Simulation summary

formula; space group; functional; result
YbAu2; I4/mmm; DFT-r2SCAN; "distance to the convex hull 0.0 meV atom⁻¹; cohesive energy E_c 3.78 eV atom⁻¹; density of states at the Fermi energy 1.49 per eV per atom; unrenormalized Sommerfeld coefficient γ_0 10.53 mJ/(mol K²); theoretical density 15.07 g cm⁻³; SOC-corrected formation energy -0.844 eV atom⁻¹"
CdCr₂O₈Y; I4̄m2, tetragonal; r2SCAN+U; "distance to the convex hull 26 meV atom⁻¹; density of states at the Fermi energy 0.07 per eV per atom; unrenormalized Sommerfeld coefficient γ_0 1.9 mJ/(mol K²); theoretical density 4.56 g cm⁻³"
CdI2-type Te₂Ti; -; r2SCAN+rVV10; "isochoric molar heat capacity at 50 K 30.0 J/(mol K); isochoric molar heat capacity at 100 K 55.2 J/(mol K); isochoric molar heat capacity at 200 K 68.7 J/(mol K); isochoric molar heat capacity at 298 K 72.0 J/(mol K); isochoric molar heat capacity at 600 K 74.1 J/(mol K); isochoric molar heat capacity at 1000 K 74.7 J/(mol K)"
Ce₄CuOS₆; P6₃mc, hexagonal; DFT-r2SCAN; "distance to the convex hull 0.0 meV atom⁻¹; cohesive energy E_c 5.67 eV atom⁻¹; density of states at the Fermi energy 0.96 per eV per atom; unrenormalized Sommerfeld coefficient γ_0 27.2 mJ/(mol K²); theoretical density 5.43 g cm⁻³"
Am₄CeN₅; R3̄m, rhombohedral; DFT-r2SCAN; "distance to the convex hull 0.0 meV atom⁻¹; cohesive energy E_c 5.09 eV atom⁻¹; density of states at the Fermi energy 0.92 per eV per atom; unrenormalized Sommerfeld coefficient γ_0 21.6 mJ/(mol K²); theoretical density 12.37 g cm⁻³; SOC-corrected formation energy -1.468 eV atom⁻¹"
LiMnVO4; Cmcm; r2SCAN+U; "isochoric molar heat capacity at 50 K 15.4 J/(mol K); isochoric molar heat capacity at 100 K 53.2 J/(mol K); isochoric molar heat capacity at 200 K 104.3 J/(mol K); isochoric molar heat capacity at 298 K 130.2 J/(mol K); isochoric molar heat capacity at 600 K 159.6 J/(mol K); isochoric molar heat capacity at 1000 K 168.7 J/(mol K)"
K4MgF5; I4/m; DFT-r2SCAN; "distance to the convex hull 51 meV atom⁻¹; cohesive energy E_c 3.86 eV atom⁻¹; density of states at the Fermi energy 0.11 per eV per atom; unrenormalized Sommerfeld coefficient γ_0 2.6 mJ/(mol K²); theoretical density 2.32 g cm⁻³"
CdS₂Zn; Pmc2₁, orthorhombic; DFT-r2SCAN; "average atomic volume at 300 K 22.49 Å³/atom; density ρ at T = 300 K 4.46 g cm⁻³; static bulk modulus B_0 68 GPa; inverse compressibility at 0 K 67 GPa; inverse compressibility at 300 K 66 GPa; C_p(300 K) 92.0 J/(mol K)"